[r²SCAN] GaCuF₆ (space group R3̄, No. 148), T = 600 K: phonon frequency below which 50% of the heat is carried for a grain size of 100 nm = 92 1/cm, phonon frequency below which 90% of the heat is carried for a grain size of 100 nm = 218 1/cm
[r²SCAN] Ga₂Rh₅HfY₂ (space group P4/mbm, No. 127): intensity reflection coefficient at 450 nm = 37 %, intensity reflection coefficient at 550 nm = 49 %, intensity reflection coefficient at 633 nm = 54 %, intensity reflection coefficient at 650 nm = 55 %
[r²SCAN] C15 Pt₂Er: ε″ (interband, 0.5 eV) = 45, ε″ (interband, 0.75 eV) = 64, ε″ (interband, 1 eV) = 33, ε″ (interband, 1.25 eV) = 23, ε″ (interband, 1.5 eV) = 17, ε″ (interband, 2 eV) = 22
[r2SCAN+rVV10] Zn₂Cu₂Ba₃As₄ (space group P3̄m1, No. 164), T = 300 K: lattice thermal conductivity κ_L in the a direction = 3.9 W m⁻¹ K⁻¹, b-axis lattice thermal conductivity = 3.9 W m⁻¹ K⁻¹, phonon thermal conductivity parallel to c = 2.5 W m⁻¹ K⁻¹
[r²SCAN] FeCrV₂ (space group P4/mmm, No. 123): Curie transition temperature = 1820 K, mean-field ordering temperature = 2530 K, paramagnetic Curie temperature θ_p = -5830 K, spin-wave bandwidth = 869 meV
[r²SCAN] TiS (space group Pnma, No. 62): number of electrons in occupied 3d states per Ti atom = 3.0, E_F-referenced center of mass of the occupied Ti 3d partial DOS = -2.49 eV, number of electrons in occupied 3p states per S atom = 4.6, E_F-referenced center of mass of the occupied S 3p partial DOS = -5.33 eV
[r²SCAN] GaMo₃C₂ (space group P6₃/mmc, No. 194): K_0 = 233 GPa
[r2SCAN+rVV10] AlLiRb₂Br₆ (space group P3̄m1, No. 164): energy offset between the first and second valence bands = 0.16 eV
[GGA-PBEsol] Ga₃AlSr₂S₄Se₄ (space group Pm, No. 6): average high-frequency dielectric constant = 5.894, n_avg (long-wavelength limit, mean over directions) = 2.428
[r2SCAN+SOC] YLa₄N₅ (space group I4, No. 79), holes (remark: The undoped crystal's own electrons and holes change the coefficient by 10 μV/K or more up to 10¹⁹ per cm³ at 600 K and up to 10²⁰ at 900 K, and the second set's often at heavier doping and lower temperature too. Those values, of which some even have their sign reversed, hang on the gap, and on giving electrons and holes the same relaxation time. r2SCAN usually makes a gap too narrow. HSE06 gives these bands a gap of 0.92 eV): thermoelectric power (TEP) at room temperature with doping of 1e+18 per cubic centimetre = 610 μV K⁻¹, thermoelectric power (TEP) at room temperature with doping of 1e+19 per cubic centimetre = 415 μV K⁻¹, thermoelectric power (TEP) at room temperature with doping of 1e+20 per cubic centimetre = 231 μV K⁻¹, thermoelectric power (TEP) at room temperature with doping of 1e+21 per cubic centimetre = 78 μV K⁻¹
[rVV10] InSbSSe₂ (space group P3m1, No. 156), nanosheet, 2 monolayers: cleavage energy = 0.41 J m-2
[r²SCAN] PuTm₆O₁₂ (space group R3̄, No. 148) (remark: 4f levels left out): calculated electronic band gap = 0.97 eV
[CHGNet 0.3.0 (machine-learned potential)] NiCr₄ (space group Fmmm, No. 69): V/N = 11.5 A^3/atom
[PBEsol+SOC] ScFeBi₂O₆ (space group P4/mmm, No. 123), fixed Bi₂FeAlO₆ cell: calculated electronic band gap = 0.00 eV
[LDA] ordered PbS₀.₅Se₀.₅ (space group R3m, No. 160): elastic tensor component C13 = 45.84 GPa, elastic tensor component C33 = 111.6 GPa, elastic tensor component C44 = 32.49 GPa, Poisson's ratio (Voigt–Reuss–Hill average) = 0.332
[r2SCAN+SOC] WAlScO₆ (space group P3̄1c, No. 163), free carriers (electrons): thermoelectric power (TEP) at 900 K with doping of 1e+18 per cubic centimetre = -772 μV K⁻¹, thermoelectric power (TEP) at 900 K with doping of 1e+19 per cubic centimetre = -574 μV K⁻¹, thermoelectric power (TEP) at 900 K with doping of 1e+20 per cubic centimetre = -376 μV K⁻¹, thermoelectric power (TEP) at 900 K with doping of 1e+21 per cubic centimetre = -182 μV K⁻¹
[r²SCAN] Rh₂BaSi₂ (space group Fddd, No. 70): ε″ (interband, 0.5 eV) = 50, ε″ (interband, 0.75 eV) = 31, ε″ (interband, 1 eV) = 19, ε″ (interband, 1.25 eV) = 18, ε″ (interband, 1.5 eV) = 12, ε″ (interband, 2 eV) = 9.4
[r2SCAN+U] V₃AuO₆ (space group P2₁/c, No. 14): V/N = 11.3 A^3/atom
[r²SCAN] Be₂Na₂Si₃O₉ (space group Pnma, No. 62): static ε_r = 6.7
[r²SCAN] Ga₄Sr₃Ge₂ (space group C2/m, No. 12): lightness in the CIE L*a*b* color space = 73, CIELAB a* = -4, b* value = 1, chroma (C*_ab) = 4
[r²SCAN] RhZr₃C (space group Cmcm, No. 63): absorption cross section per particle volume (C_abs/V) for a small sphere immersed in water, 400 to 700 nm = 17 μm²/μm³, absorption cross section per particle volume (C_abs/V) for a small sphere immersed in water, 700 to 1350 nm = 4.9 μm²/μm³
[r2SCAN+U shifted to the HSE06 gap] CrBaLiF₆ (space group P2₁/c, No. 14): direct optical absorption onset E_onset at 1 μm⁻¹ = 6.09 eV, calculated absorption onset energy minus bandgap = 0.18 eV, direct optical absorption onset E_onset at 10 μm⁻¹ = 8.52 eV, direct contribution to the absorption coefficient at 589 nm = 0.00 per μm, ideal solar conversion efficiency of a 0.5 micron thick PV cell without phonon-assisted absorption = 0.0 %
[r²SCAN] RuMn₂Ti₃Si₃ (space group Amm2, No. 38): EFG tensor eigenvalue V_zz for Mn = -1.95 ×10²¹ V/m², manganese electric field gradient (EFG) asymmetry parameter = 0.21, Mn quadrupolar coupling magnitude = 15.6 MHz, highest nuclear quadrupole resonance frequency of manganese = 4.63 MHz, EFG tensor eigenvalue V_zz for Ru = 11.2 ×10²¹ V/m², ruthenium electric field gradient (EFG) asymmetry parameter = 0.17
[GGA-PBEsol] RuGe (space group P6/mmm): lowest zone-center optical phonon frequency (negative if imaginary) = -173.9 1/cm
[r²SCAN] Al₂Ni₄Y₂La (space group C2/m, No. 12): electron-phonon coupling parameter λ_ep = 0.41, relative contribution of the three lowest phonon branches to λ = 23 %, critical temperature for superconductivity = 0.31 K, superconducting Tc from anisotropic theory = 0.47 K, superconducting transition temperature from the McMillan formula = 0.37 K, Tc (Allen-Dynes) = 0.37 K
[r²SCAN] AlCdSbS (space group R3m, No. 160): lattice constant a = 4.284 Å, c lattice constant = 20.64 Å, crystal density = 4.453 g cm⁻³, avg. NN distance r_NN = 2.463 Å
[r2SCAN+rVV10 shifted to the HSE06 gap] CaSr₂S₃ (space group Immm, No. 71): direct optical absorption onset E_onset at 1 μm⁻¹ = 3.98 eV, calculated absorption onset energy minus bandgap = 0.57 eV, direct optical absorption onset E_onset at 10 μm⁻¹ = 4.14 eV, direct contribution to the absorption coefficient at 589 nm = 0.00 per μm, ideal solar conversion efficiency of a 0.5 micron thick PV cell without phonon-assisted absorption = 0.0 %
[r²SCAN] K₂EuWO₈P (space group Ibca, No. 73), 151Eu Mössbauer spectrum: europium isomer shift referenced to EuF₃ = 1.3 mm/s
[HSE06+SOC] Ti₄Sr₃BaO₁₂ (space group I4mm, No. 107), free carriers (electrons): thermoelectric power (TEP) at 900 K with doping of 1e+18 per cubic centimetre = -694 μV K⁻¹, thermoelectric power (TEP) at 900 K with doping of 1e+19 per cubic centimetre = -497 μV K⁻¹, thermoelectric power (TEP) at 900 K with doping of 1e+20 per cubic centimetre = -306 μV K⁻¹, thermoelectric power (TEP) at 900 K with doping of 1e+21 per cubic centimetre = -152 μV K⁻¹
[r2SCAN+rVV10] NpSeI (space group Pmmn): exfoliation energy per unit area = 12.1 meV Å⁻², exfoliation energy per atom = 52 meV per atom, ionisation energy of the monolayer = 5.34 eV
[r²SCAN] In₈AuLa₂ (space group P4/mmm, No. 123): density of electronic states at ε_F = 0.43 per eV per atom
[r²SCAN] monoclinic HfO2 (space group P21/c), Ti on Hf's site next to interstitial F (remark: Ti_Hf–F_i can rearrange into a lower defect): trap level E_t − E_v (2-/-) = 3.50 eV, trap level E_t − E_v (3-/2-) = 4.57 eV